We ran r²SCAN on tetragonal CuNaC2 in P4/mmm (uniaxial strain ∥ [100]: -1%) and found that its atomic volume is 17 Å³ per atom. We ran r²SCAN on rhombohedral BaGe2P2 in R-3m and found that its computed Eg is 0.0 eV. When tetragonal Al2InPt9 in P4/mmm is calculated with r²SCAN, the absorptive part of the interband relative permittivity at 3 eV is 14 and the absorptive part of the interband relative permittivity at 5 eV is 7.1. When monoclinic Sc6AsSe2S3 in C2/m is calculated with r²SCAN, the stiffness coefficient c44 is 76.1 GPa, the stiffness coefficient c55 is 74.4 GPa, the stiffness coefficient c66 is 56.7 GPa, the stiffness coefficient c15 is -23.4 GPa, the stiffness coefficient c25 is 23.7 GPa and the stiffness coefficient c35 is 0.1 GPa. We ran HISS on the (001) surface of Rb2VSe5 in C2 (4.9 Å film) (remark: not the ground state) and found that its computed Eg is 2.7 eV. We ran rMS-RPBEl on Sr2Cu in I4/mmm (remark: doubtful) and found that its density of states within about 0.2 eV of the Fermi energy is 0.979 states/eV per atom and its mean Fermi velocity ⟨vF⟩ is 3.954 10⁵ m/s. When orthorhombic ordered In0.5Al0.5PSe4 in P222 is calculated with r2SCAN+rVV10, the VBM-referenced center of mass of the occupied Se 4p partial DOS is -2.31 eV. We ran r2SCAN with HSE06 band edges on Ca on Hf's site in Ca2Hf7O16 in R-3 (site 18f at 0.0 0.37 0.89) (remark: further charges may be stable) and found that its number of unpaired electrons (q = -1) is 1 and its number of unpaired electrons (q = -2) is 0.00. When monoclinic TaVO4(001) surface in P2_1/c (d_slab = 7.5 Å) is calculated with r2SCAN+D3(BJ), the max. atomic spin moment ms is 1.658 Bohr magnetons. When A15 IrCr3 is calculated with r²SCAN, the absorptive part of the interband relative permittivity at 0.5 eV is 82, the absorptive part of the interband relative permittivity at 0.75 eV is 52, the absorptive part of the interband relative permittivity at 1 eV is 53, the absorptive part of the interband relative permittivity at 1.25 eV is 39, the absorptive part of the interband relative permittivity at 1.5 eV is 41 and the absorptive part of the interband relative permittivity at 2 eV is 34. We ran r²SCAN on triclinic C14H14IN3 in P-1 and found that its r2SCAN band gap without spin-orbit coupling is 1.77 eV. We ran r2SCAN+rVV10 on SrCd2As2 in P-3m1 and found that its upper limit of the phonon spectrum is 204 1/cm, its highest LO phonon frequency at Γ is 204 1/cm, its phonon band center is 120 1/cm, its equivalent Debye temperature for the first phonon frequency moment is 230 K, its max. phononic bandgap width is 0 1/cm and its phonon zero-point energy EZP is 22.3 meV atom⁻¹. When α″-Fe8N is calculated with r²SCAN, the B0 is 191 GPa. We ran r2SCAN with HSE06 band edges on Si vacancy in Ba3SiO5 in I4/mcm (remark: further charges may be stable) and found that its number of unpaired electrons (q = +2) is 0.00, its number of unpaired electrons (q = +1) is 1, its number of unpaired electrons (q = 0) is 0.00, its number of unpaired electrons (q = -3) is 1 and its number of unpaired electrons (q = -4) is 0.00. We ran r2SCAN+U on Mn2O(PO4) in C2/c and found that its mean Mn Bader volume is 9.5 Å^3, its mean P Bader volume is 2.7 Å^3 and its mean O Bader volume is 13.7 Å^3. We ran r²SCAN on rhombohedral Ta4TiN5(01-15) surface in R-3m and found that its specific surface energy is 2.5 J m⁻². When AgGa3As2Se2 in P-4m2 is calculated with GGA-PBEsol, the atomic volume is 24 Å³ per atom. When monoclinic Cr3AgO8 in C2/m (calculated at 300 K) is calculated with r2SCAN+U, the 100 × F_cubic/F_harmonic at classical thermal displacements is 15, the 100 × τ_4ph⁻¹/τ_total⁻¹ for heat-carrying modes is 16 and the percentage of κ_lat carried by phonon coherences is 13. We ran r2SCAN with HSE06 band edges on F vacancy in Ba2CaF6 in Immm (site 4h at 0 0.28 0.5, in the growth that favours it most) (remark: further charges may be stable) and found that its defect formation energy E^f for a mid-gap Fermi level is -2.59 eV. When monoclinic Rh4Mn12N in P2/m is calculated with r²SCAN, the computed Eg is 0.0 eV. We ran PET-MAD-S 1.6 (machine-learned potential) on hexagonal Ga3Au2Ca in P6/mmm (remark: without LO-TO splitting) and found that its highest phonon wavenumber at q = 0 (without LO–TO splitting) is 211 1/cm. We ran r2SCAN+rVV10 on cubic Nb3Pt(111)/fcc Pt(111) and found that its work of interfacial separation is 5.17 J m⁻², its minimum atom–atom distance between film and substrate is 2.54 Å and its Φ(Nb3Pt) − Φ(Pt) is -1.95 eV. We ran r2SCAN+U on tetragonal ZrCrCeO6 in P4_2nm and found that its mean atoms-in-molecules (AIM) charge on Ce is 2.43 e, its mean atoms-in-molecules (AIM) charge on Cr is 2.12 e, its mean atoms-in-molecules (AIM) charge on Zr is 2.67 e and its mean atoms-in-molecules (AIM) charge on O is -1.20 e. When Rb2SrPu2O7 in Aem2 is calculated with r2SCAN+U, the absolute value of the spin moment μS at the Pu site (SOC included) is 2.47 Bohr magnetons. When tetragonal AgPd14Mn in P4/mmm is calculated with r²SCAN, the magnetization is 0.41 T and the spin polarization of the density of states at the Fermi level is -37 %. When Rb3K2TlCl6 in C2/m is calculated with r2SCAN+rVV10, the Tl 6p orbital occupancy per atom is 0.8, the Cl 3p orbital occupancy per atom is 5.7 and the VBM-referenced center of mass of the occupied Cl 3p partial DOS is -1.31 eV. We ran r2SCAN+U on Ni2FeO4 in Fd-3m and found that its stiffness coefficient c11 is 235 GPa, its stiffness coefficient c12 is 173 GPa and its stiffness coefficient c44 is 82.4 GPa. When Zr8Ru3Pd in P4/mmm (on the lattice of Ti8Ru3Pd) is calculated with PET-OMat-S (machine-learned potential), the B0 is 296 GPa. When orthorhombic AlFe2Ca in Pmma is calculated with r²SCAN, the Al NQCC (absolute value) is 5.60 MHz and the highest-frequency Al NQR line is 1.65 MHz. We ran r²SCAN on cubic PtCa6Sr2 in Fm-3m and found that its stiffness coefficient c11 is 24.6 GPa, its stiffness coefficient c12 is 14.2 GPa and its stiffness coefficient c44 is 14.3 GPa. We ran PET-OMat-S (machine-learned potential) on Hf2CS in R3m and found that its lowest zone-center optical phonon frequency (negative if imaginary) is 136.5 1/cm. We ran HSE on palladium replacing zirconium (Pd_Zr) in melt-quenched amorphous zirconium-oxygen (33.3 at.% Zr and 66.7 at.% O) (⟨…⟩ over sites) (remark: this method missed its lab check; a learned potential made the glass; only 3 of 6 sites gave a value; often inside a band) and found that its -3 → -4 charge transition level above the valence band top, atoms fixed in the relaxed structure of charge state -3 is 5.40 eV and its E_CBM − ε_vert(-3→-4) is -0.15 eV.